r2SCAN+rVV10 predicts that cesium lanthanum sulfide (CsLaS2) [R-3m] has a minimum optical phonon frequency at q = 0 of 58 1/cm and a wavenumber of the highest vibrational mode at the Brillouin zone center with TO–LO splitting of 279 1/cm.
r2SCAN+rVV10 gives ZnInSbTe [R3m] a minimum optical phonon frequency at q = 0 of 36 1/cm and a maximum phonon frequency ω_max of 206 1/cm.
r2SCAN+rVV10 predicts that TaO2I [Cmcm] has a minimum optical phonon frequency at q = 0 of 37 1/cm.
r2SCAN+rVV10 predicts that ordered Ga0.5Al0.5F3 [C2/m] has a minimum optical phonon frequency at q = 0 of 94 1/cm and a wavenumber of the highest vibrational mode at the Brillouin zone center with TO–LO splitting of 748 1/cm.
r2SCAN+rVV10 predicts that magnesium chlorite (Mg(ClO2)2) [P21/c] has a minimum optical phonon frequency at q = 0 of 111 1/cm and a wavenumber of the highest vibrational mode at the Brillouin zone center with TO–LO splitting of 931 1/cm.
r2SCAN+rVV10 gives Ba2(NO3)(OH)3 [P-62m] a minimum optical phonon frequency at q = 0 of -12 1/cm and a wavenumber of the highest vibrational mode at the Brillouin zone center with TO–LO splitting of 3765 1/cm.
DFT (r2SCAN) predicts that zirconium disilicide (ZrSi2) [Cmcm] has a minimum optical phonon frequency at q = 0 of 154 1/cm and a maximum zone-center phonon frequency without the nonanalytic correction of 453 1/cm.
r2SCAN+rVV10 gives GeAsTe2I [P3m1] a minimum optical phonon frequency at q = 0 of -8 1/cm and a wavenumber of the highest vibrational mode at the Brillouin zone center with TO–LO splitting of 199 1/cm.
r2SCAN+rVV10 gives CsGeTaS5 [P1] a minimum optical phonon frequency at q = 0 of 39 1/cm and a wavenumber of the highest vibrational mode at the Brillouin zone center with TO–LO splitting of 449 1/cm.
r2SCAN+rVV10 predicts that lithium calcium lanthanum nitride (LiCaLaN2) [P3m1] has a minimum optical phonon frequency at q = 0 of 99 1/cm, a wavenumber of the highest vibrational mode at the Brillouin zone center with TO–LO splitting of 562 1/cm and a mean polar phonon frequency of 136 1/cm.
r2SCAN+rVV10 predicts that YBr3(ClO2)2 [P-1] has a minimum optical phonon frequency at q = 0 of 12 1/cm and a wavenumber of the highest vibrational mode at the Brillouin zone center with TO–LO splitting of 843 1/cm.
r2SCAN+rVV10 predicts that thallium silver selenide (TlAgSe) [Cmce] has a minimum optical phonon frequency at q = 0 of -6 1/cm and a maximum phonon frequency ω_max of 149 1/cm.